When ZnPtTeO6 [#149] is calculated with HSE06, the unit cell volume (9 atoms) is 102.0 Å³.
We ran r2SCAN on Al2B4SbAs5 [#8] and found that its unit cell volume (Z = 2) is 415.6 Å³.